Computed values

formula & space group & case & method & result \\
\hline
SrMg2MnH8 & P-3m1 & - & HSE06 & size of the largest magnetic moment inside any manganese atomic sphere 0.76 Bohr magnetons \\
Mn5Si3-type Zr5Si3 & P63/mcm & Si 2p core level, reference: silicon, in space group 227 & r²SCAN & binding energy relative to the Fermi level 98.15 eV; core-level shift (CLS) -0.64 eV; initial-state contribution to the binding energy shift -0.34 eV; final-state relaxation component of ΔBE -0.30 eV \\
TiMn$_2$O$_6$ & #162 & at 600 K & r2SCAN+U & cubic force at classical thermal amplitudes (% of harmonic) 18; four-phonon share of heat-carrying phonon scattering in per cent 10; percent of lattice heat conduction due to interband phonon tunneling 8 \\
InSb (110) [F$\bar{4}$3m] covered by Ca$_3$WO$_6$ (10$\bar{1}$) [P2$_1$/c] & - & - & r2SCAN+rVV10 & work of separation per unit area 0.678 J/m^2; shortest distance across the interface 2.03 Å; dipole potential step across the interface -0.730 eV \\
NbIr & P4/mmm & Sc substituting for Nb, 1 in 16 & GGA-PBEsol & ΔE$_{sub}$ -0.22 eV \\
NaSr4Sb3O12 & P21/c & - & HSE06 & theoretical E$_g$ 4.08 eV \\
AgNiSc$_2$ & #123 & - & r²SCAN & orbital-resolved DOS at E$_F$ for Sc 3d (eV⁻¹ per Sc atom) 0.76; orbital-resolved DOS at E$_F$ for Ni 3d (eV⁻¹ per Ni atom) 0.52; orbital-resolved DOS at E$_F$ for Ag 4d (eV⁻¹ per Ag atom) 0.081 \\
Pd$_6$SrSi$_6$ & #72 & - & r²SCAN & electronic DOS at the Fermi energy 0.27 per eV per atom \\
K$_{10}$O$_3$Br$_4$ & #139 & - & r2SCAN+rVV10 & energy separation between the two highest valence bands 0.00 eV \\
Rh$_2$Ba$_6$PBr$_3$ & #12 & - & r2SCAN+rVV10 & electric field gradient (EFG) V$_{zz}$ at rhodium nuclei -0.48 ×10²¹ V/m²; η of the EFG at Rh 0.01; electric field gradient (EFG) V$_{zz}$ at phosphorus nuclei 1.84 ×10²¹ V/m²; η of the EFG at P 0.01 \\
GeO$_2$N & #6 & - & r2SCAN+rVV10 & stiffness coefficient c$_{46}$ 1.0 GPa \\
Zn$_2$SiS$_4$ & #227 & - & BEEF-vdW & bulk modulus B$_0$ 81 GPa \\
Ta2W & Cmcm & - & r²SCAN & mean net atomic charge of Ta from Bader analysis 0.41 e; mean net atomic charge of W from Bader analysis -0.82 e \\
Pt$_3$TaMg$_2$Sb$_3$ & #9 & - & r2SCAN shifted to the HSE06 gap & theoretical offset of the absorption onset above the band gap 0.12 eV; direct absorption onset at α = 10 μm⁻¹ 1.15 eV; direct-transition absorption coefficient α(589 nm) 31 per μm; ideal PCE at 0.5 μm absorber thickness (direct transitions only) 11.3 % \\
Ba(BrO$_3$)$_2$·H$_2$O & #15 & electron transport & r2SCAN+SOC & Seebeck coefficient at 900 K and a carrier concentration of 1e+18 cm⁻³ -750 μV/K; Seebeck coefficient at 900 K and a carrier concentration of 1e+19 cm⁻³ -552 μV/K; Seebeck coefficient at 900 K and a carrier concentration of 1e+20 cm⁻³ -354 μV/K; Seebeck coefficient at 900 K and a carrier concentration of 1e+21 cm⁻³ -159 μV/K \\
ZnSiAs$_2$ (110) [I$\bar{4}$2d] covered by AlInP$_2$ (100) [P$\bar{4}$m2] [zincblende (110)] & - & - & r2SCAN+rVV10 & work of separation per unit interface area 1.99 J/m^2; minimum film–substrate interatomic distance 2.27 Å; potential energy step across the interfacial dipole layer -0.05 eV \\